Simulation summary

IrO2 (space group Pa-3) by DFT-r2SCAN -> NN Ir–O separation 2.00 Å
C₇H₁₄NNaO₉P₂ (space group P-1) by r2SCAN with spin–orbit coupling -> electronic band gap at the r2SCAN+SOC level 3.46 eV
Na₂BaTiO₄ (space group I-42m) by DFT-r2SCAN -> zz component of the O electric-field-gradient tensor in its principal axis system 1.05 ×10²¹ V/m², (Vxx − Vyy)/Vzz at the O site 0.15, O quadrupolar coupling magnitude 0.651 MHz, maximum oxygen nuclear quadrupole resonance (NQR) frequency 0.194 MHz
C₁₁H₁₆Cl₃N₅Pd (space group P-1) by r2SCAN+rVV10 -> energy separation between the two highest valence bands 0.00 eV
Cs₂TiO(P₂O₇) (space group P2₁2₁2₁) by DFT-HSE06 -> theoretical VBM–CBM gap 5.6 eV
rock-salt SrSe (space group Fm-3m), Se vacancy by DD-RSH-CAM (remark: further charges may be stable) -> double donor level (+2/+1) above Ev 1.80 eV, double donor level (+2/+1) below Ec 1.93 eV, donor level (+1/0) above Ev 2.98 eV, donor ionization energy (+1/0) 0.74 eV
C₁₈H₁₀F₄N₂O₅Zn (space group P-1) by r2SCAN+rVV10 -> mean atomic volume 10 A^3/atom
BeSiAsP (space group Cc), P monovacancy, at the allowed chemical potentials that minimize its formation energy by r2SCAN with HSE06 band edges -> formation energy with the Fermi level at midgap 2.71 eV
Y₄NiIn (space group F-43m) by DFT-r2SCAN -> imaginary part of the interband dielectric function at 3 eV 11, imaginary part of the interband dielectric function at 5 eV 6.5
chalcopyrite BeGeP₂ by r2SCAN, quasi-harmonic to first order -> r2SCAN-calculated average linear thermal expansivity at room temperature 5.3 ppm/K, average linear thermal expansion coefficient from 300 to 1000 K calculated with r2SCAN 6.8 ppm/K, Grüneisen γ (300 K, r²SCAN) 0.75, (∂P/∂T)_V at room temperature (r2SCAN) 1.40 MPa/K
TiTa₃(PO₄)₆ (space group P1) by r2SCAN+U -> electron effective mass me* at 11° to [110] 6.7 m_0, electron effective mass me* at 23° to [101] 6.8 m_0, electron effective mass me* at 20° to [011] 8.1 m_0
Mn2Si (space group I4/mmm) by DFT-r2SCAN -> second-order elastic constant C11 328 GPa, second-order elastic constant C12 31.7 GPa, second-order elastic constant C13 50.3 GPa, second-order elastic constant C33 181 GPa, second-order elastic constant C44 119 GPa, second-order elastic constant C66 35.7 GPa